Computed values

compound, symmetry, method, vibrational free energy at 50 K [meV per atom], vibrational free energy at 100 K [meV per atom], vibrational free energy at 200 K [meV per atom], vibrational free energy at 298 K [meV per atom], vibrational free energy at 600 K [meV per atom], vibrational free energy at 1000 K [meV per atom]
Nd-Ga-Al compound NdGa2Al2, I4/mmm, r2SCAN meta-GGA, 32, 28, 9, -21, -155, -392